Q: What does r2SCAN+U+rVV10 give for monoclinic Rb₂HgMnBr₆ in C2/m?
A: The mean atoms-in-molecules (AIM) charge on Rb is 0.87 e, the mean atoms-in-molecules (AIM) charge on Hg is 0.78 e, the mean atoms-in-molecules (AIM) charge on Mn is 1.36 e and the mean atoms-in-molecules (AIM) charge on Br is -0.64 e.

Task: estimate the r2SCAN+U result for CuPd2F6 in P42/mnm.
Answer: mean atoms-in-molecules (AIM) charge on Cu 1.45 e, mean atoms-in-molecules (AIM) charge on Pd 1.34 e and mean atoms-in-molecules (AIM) charge on F -0.69 e

Task: estimate the r2SCAN+U+rVV10 result for monoclinic copper(II) tetrachlorogallate (CuGa₂Cl₈) in P2₁/c.
Answer: mean atoms-in-molecules (AIM) charge on Cu 1.03 e, mean atoms-in-molecules (AIM) charge on Ga 1.64 e and mean atoms-in-molecules (AIM) charge on Cl -0.54 e

Q: What does r2SCAN+rVV10 give for monoclinic La₄SbP₂Se in P2/m?
A: The mean atoms-in-molecules (AIM) charge on La is 1.65 e, the mean atoms-in-molecules (AIM) charge on Sb is -1.59 e, the mean atoms-in-molecules (AIM) charge on P is -1.80 e and the mean atoms-in-molecules (AIM) charge on Se is -1.40 e.

Task: estimate the DFT (r2SCAN) result for orthorhombic La₂Ag₂Si₃ in Cmcm.
Answer: mean atoms-in-molecules (AIM) charge on La 1.46 e, mean atoms-in-molecules (AIM) charge on Ag -0.37 e and mean atoms-in-molecules (AIM) charge on Si -0.73 e

Q: What does DFT (r2SCAN) give for T2-phase Nb₅GeB₂?
A: The mean atoms-in-molecules (AIM) charge on Nb is 0.85 e, the mean atoms-in-molecules (AIM) charge on Ge is -1.49 e and the mean atoms-in-molecules (AIM) charge on B is -1.38 e.

Task: estimate the DFT (r2SCAN) result for Fr2KGa9 in I-4m2.
Answer: mean atoms-in-molecules (AIM) charge on Fr 0.66 e, mean atoms-in-molecules (AIM) charge on K 0.77 e and mean atoms-in-molecules (AIM) charge on Ga -0.23 e

Q: What does DFT (r2SCAN) give for orthorhombic TiVCr in Cmcm?
A: The mean atoms-in-molecules (AIM) charge on Ti is 0.95 e, the mean atoms-in-molecules (AIM) charge on V is 0.03 e and the mean atoms-in-molecules (AIM) charge on Cr is -0.98 e.

Q: What does DFT (r2SCAN) give for orthorhombic Ti₂Rh₅Sn in Pbam?
A: The mean atoms-in-molecules (AIM) charge on Ti is 1.54 e, the mean atoms-in-molecules (AIM) charge on Rh is -0.71 e and the mean atoms-in-molecules (AIM) charge on Sn is 0.48 e.

Q: What does r2SCAN+rVV10 give for C12H15ClN4O3 in P-1?
A: The mean atoms-in-molecules (AIM) charge on C is 0.39 e, the mean atoms-in-molecules (AIM) charge on H is 0.27 e, the mean atoms-in-molecules (AIM) charge on O is -1.23 e, the mean atoms-in-molecules (AIM) charge on N is -1.06 e and the mean atoms-in-molecules (AIM) charge on Cl is -0.75 e.

Q: What does DFT (r2SCAN) give for monoclinic Pd₅Ag₇ in C2/m?
A: The mean atoms-in-molecules (AIM) charge on Pd is -0.15 e and the mean atoms-in-molecules (AIM) charge on Ag is 0.10 e.

Q: What does DFT (r2SCAN) give for monoclinic Lu₂Ti₄O₁₁ in C2/c?
A: The mean atoms-in-molecules (AIM) charge on Lu is 2.28 e, the mean atoms-in-molecules (AIM) charge on Ti is 2.32 e and the mean atoms-in-molecules (AIM) charge on O is -1.26 e.